CsRbCl2 (P4/mmm, no. 123); DFT (LDA); conventional cell volume 117.6 Å³; number of atoms in the cell 4
GaSCl (Pca21, no. 29); DFT-PBE; conventional cell volume 349.1 Å³; number of formula units Z 4; volume per atom 29.09 Å³
La2PtAuZn4 (Amm2, no. 38); HSE12; conventional cell volume (Z = 2) 330.9 Å³
CdCo2Ge (Fm-3m, no. 225); DFT-r2SCAN; conventional cell volume 213.6 Å³; number of formula units Z 4
BiClF8 (Cmcm); DFT-r2SCAN; conventional cell volume 676.8 Å³; number of formula units Z 4; volume per atom 16.92 Å³
TiW2HfSi4 (Pmm2); DFT (LDA); conventional cell volume (8 atoms) 120.2 Å³
tausonite (SrTiO3); CHGNet 0.3.0 (machine-learned potential); conventional cell volume (5 atoms) 61.35 Å³
YCu2O4 (C2/c, no. 15); DFT-PBE; conventional cell volume 313.0 Å³; number of atoms in the cell 28
CrIrAu2 (P4/mmm, no. 123); DFT-r2SCAN; conventional cell volume (4 atoms) 62.85 Å³; volume per atom 15.71 Å³
chalcopyrite AgAlS2 (I-42d, no. 122); DFT-HSE06; conventional cell volume 341.5 Å³; number of atoms in the cell 16
K2AgSbCl6 (Fm-3m, no. 225); DFT-PBE; conventional cell volume (Z = 4) 1223 Å³
La3Pd2Ge2 (Immm); DFT-PBEsol; conventional cell volume (14 atoms) 342.2 Å³
CaIrO3 (Pnma); DFT-r2SCAN; conventional cell volume (20 atoms) 228.4 Å³
perovskite KMgF3; DFT-PBEsol; conventional cell volume (Z = 1) 63.60 Å³
B2 MgAu (Pm-3m, no. 221); DFT-PBE; conventional cell volume (Z = 1) 36.05 Å³
Cu2TlAlSe4 (I-42m, no. 121); SCAN; conventional cell volume (16 atoms) 373.3 Å³